Calculated properties

SrAgCrTe3 (P2_1/m, monoclinic) by r²SCAN+rVV10 => C46 -3.0 GPa
Rb2WBr6 (C2/m, monoclinic) by r²SCAN+U+rVV10 => C44 4.6 GPa, C55 4.4 GPa, C66 9.7 GPa, C15 -4.9 GPa, C25 4.9 GPa, C35 -0.1 GPa
cubic Tl2O3 by r2SCAN => C11 181 GPa, C12 103 GPa, C44 30.9 GPa
KEu(SO4)2·H2O (P21/c) by r2SCAN => C46 3.6 GPa
Y2Ir2Zn (C2/c, monoclinic) by r2SCAN => C46 11.5 GPa
TiMnGa4 (P4/mmm) by r2SCAN => C11 204 GPa, C12 -9.9 GPa, C13 58.7 GPa, C33 202 GPa, C44 80.9 GPa, C66 17.8 GPa
Hf2IrAl8 (P4/mmm, tetragonal) by r2SCAN => C11 228 GPa, C12 57.5 GPa, C13 76.8 GPa, C33 226 GPa, C44 78.3 GPa, C66 61.9 GPa
Sc2Pt9Zn (P4/mmm, tetragonal) by r2SCAN => C11 313 GPa, C12 175 GPa, C13 181 GPa, C33 311 GPa, C44 113 GPa, C66 108 GPa
La8Ir4Ag (C2/m) by r2SCAN => C11 61.8 GPa, C12 36.6 GPa, C13 28.7 GPa, C22 78.3 GPa, C23 31.4 GPa, C33 68.5 GPa
LaCr4N4 (I4/m, tetragonal) by r2SCAN => C11 380 GPa, C12 68.8 GPa, C13 100 GPa, C33 350 GPa, C44 128 GPa, C66 115 GPa
CuNb2O6 (P-1) by r2SCAN => C11 236 GPa, C12 90.9 GPa, C13 74.1 GPa, C22 209 GPa, C23 87.6 GPa, C33 168 GPa
InSbTe2 (P4/mmm, tetragonal) by r²SCAN+rVV10 => C11 77.9 GPa, C12 55.9 GPa, C13 21.8 GPa, C33 118 GPa, C44 11.8 GPa, C66 48.2 GPa
Sc3MgPd2 (P4/mmm) by r2SCAN => C11 140 GPa, C12 74.3 GPa, C13 58.6 GPa, C33 85.2 GPa, C44 44.6 GPa, C66 42.4 GPa
Sc4MgPd3 (P4/mmm, tetragonal) by r2SCAN => C11 148 GPa, C12 69.5 GPa, C13 78.1 GPa, C33 122 GPa, C44 43.8 GPa, C66 29.3 GPa
B2 LuIr (Pm-3m) by r2SCAN => C11 198 GPa, C12 141 GPa, C44 76.7 GPa
C20H16MnN6O10 (P-1, triclinic) by r²SCAN+rVV10 => C44 28.1 GPa, C55 5.0 GPa, C66 6.6 GPa, C14 3.2 GPa, C15 0.1 GPa, C16 -2.9 GPa
Y4HfIn5 (P4/mmm, tetragonal) by r2SCAN (remark: elastically unstable) => C11 61.9 GPa, C12 78.6 GPa, C13 58.6 GPa, C33 81.5 GPa, C44 47.7 GPa, C66 49.7 GPa
La2Ni3RuGe4 (P-4m2, tetragonal) by r2SCAN => C11 217 GPa, C12 72.1 GPa, C13 95.8 GPa, C33 182 GPa, C44 81.5 GPa, C66 60.4 GPa
LiBH4·H2O (P21/c) by r²SCAN+rVV10 => C44 8.2 GPa, C55 7.1 GPa, C66 5.4 GPa, C15 6.4 GPa, C25 3.5 GPa, C35 0.5 GPa
Nd3Sb5O12 (I-43m, cubic) by r2SCAN => C11 127 GPa, C12 32.0 GPa, C44 39.1 GPa
Y2Ni3AgSi4 (P-4m2, tetragonal) by r2SCAN => C11 241 GPa, C12 64.6 GPa, C13 106 GPa, C33 224 GPa, C44 84.7 GPa, C66 57.5 GPa
Ti3P (I-4, tetragonal) by r2SCAN => C16 3.2 GPa
CoTe2O5 (Pbcn) by r²SCAN+U => C11 114 GPa, C12 35.9 GPa, C13 61.5 GPa, C22 118 GPa, C23 45.8 GPa, C33 101 GPa
V11Pt (Immm, orthorhombic) by r2SCAN => C11 291 GPa, C12 139 GPa, C13 198 GPa, C22 330 GPa, C23 151 GPa, C33 277 GPa